Calculated properties

According to r2SCAN, Au₃Ga₂Al (No. 59) has a ρλ along the worst axis of 15.1 ×10⁻¹⁶ Ω m².

At the r2SCAN level, RhPd₂Be₃ (No. 123) shows a ρλ along the worst axis of 15.8 ×10⁻¹⁶ Ω m².

At the r2SCAN level, Ti₆BiSb (No. 38) shows a ρλ along the worst axis of 32.0 ×10⁻¹⁶ Ω m².

At the r2SCAN level, La2NiIr3As4 (P-4m2) shows a ρλ along the worst axis of 58.0 ×10⁻¹⁶ Ω m².

At the r2SCAN level, Y3Zn2Al (P4/mmm) shows a ρλ along the worst axis of 21.6 ×10⁻¹⁶ Ω m².

At the r2SCAN level, Sc2PtGe2 (C2/m) shows a ρλ along the worst axis of 26.8 ×10⁻¹⁶ Ω m² and a spin polarisation of the current of 13 %.

According to r2SCAN, HfTa₄Fe₅ (No. 123) has a ρλ along the worst axis of 12.6 ×10⁻¹⁶ Ω m² and a spin polarisation of the current of 59 %.

According to r2SCAN, Ba₃AgGa (No. 12) has a ρλ along the worst axis of 87.0 ×10⁻¹⁶ Ω m² and a spin polarisation of the current of 6 %.

At the r2SCAN level, Pd₃Zn₈ (No. 12) shows a ρλ along the worst axis of 17.3 ×10⁻¹⁶ Ω m².

According to r2SCAN, Ta₂RhPt (No. 139) has a ρλ along the worst axis of 7.41 ×10⁻¹⁶ Ω m².

At the r2SCAN level, MgIr3(SO4)6 (R3) shows a ρλ along the worst axis of 221 ×10⁻¹⁶ Ω m² and a spin polarisation of the current of -100 %.

At the r2SCAN level, Sr2Ir3ZnSn4 (P-4m2) shows a ρλ along the worst axis of 35.3 ×10⁻¹⁶ Ω m².

According to r2SCAN, Ba₂Zn₂Ga₃ (No. 12) has a ρλ along the worst axis of 60.8 ×10⁻¹⁶ Ω m².

At the r2SCAN level, Sr₃Cu₂Ge₄ (No. 12) shows a ρλ along the worst axis of 61.9 ×10⁻¹⁶ Ω m².

At the r2SCAN level, Ag₆AlSb (No. 123) shows a ρλ along the worst axis of 20.0 ×10⁻¹⁶ Ω m².

At the r2SCAN level, La₂Y₃Ru₂ (No. 12) shows a ρλ along the worst axis of 42.1 ×10⁻¹⁶ Ω m².

According to r2SCAN, Zr₂V₄Co₃C₃ (No. 15) has a ρλ along the worst axis of 58.7 ×10⁻¹⁶ Ω m².

At the r²SCAN+rVV10 level, NbMoTe₄ (No. 12) shows a ρλ along the worst axis of 269 ×10⁻¹⁶ Ω m².

According to r2SCAN, FePd₄Cu₄ (No. 139) has a ρλ along the worst axis of 12.5 ×10⁻¹⁶ Ω m² and a spin polarisation of the current of 52 %.

According to r2SCAN, HfTiPt₆ (No. 123) has a ρλ along the worst axis of 66.4 ×10⁻¹⁶ Ω m².

According to r2SCAN, Ag₅Zn₄In (No. 123) has a ρλ along the worst axis of 13.1 ×10⁻¹⁶ Ω m².

According to r2SCAN, Gd2Fe17N3 (R-3m) has a ρλ along the worst axis of 32.4 ×10⁻¹⁶ Ω m² and a spin polarisation of the current of 32 %.

At the r2SCAN level, Ca2RuAuN (P4/mmm) shows a ρλ along the worst axis of 38.6 ×10⁻¹⁶ Ω m².

At the r2SCAN level, Pd₃CuSb₈ (No. 148) shows a ρλ along the worst axis of 25.7 ×10⁻¹⁶ Ω m².